Computed values

[HISS] Au3NbSeS2Te (space group Cm): longitudinal speed of sound in a polycrystal = 2.874 km/s, transverse speed of sound in a polycrystal = 1.637 km/s, elastic Debye temperature = 179.2 K
[PBEsol] Mg2Cd2Zn2TeSe5 (space group Pm, No. 6): longitudinal speed of sound in a polycrystal = 3.867 km/s, transverse speed of sound in a polycrystal = 1.844 km/s, elastic Debye temperature = 207.0 K
[MACE-MPA-0 (machine-learned potential)] Mg6SnO8 (space group Fm-3m, No. 225): longitudinal speed of sound in a polycrystal = 7.687 km/s, transverse speed of sound in a polycrystal = 4.516 km/s, elastic Debye temperature = 672.9 K
[PBEsol] Ga2Al2BN5 (space group Imm2, No. 44): longitudinal speed of sound in a polycrystal = 9.074 km/s, transverse speed of sound in a polycrystal = 5.154 km/s, elastic Debye temperature = 797.0 K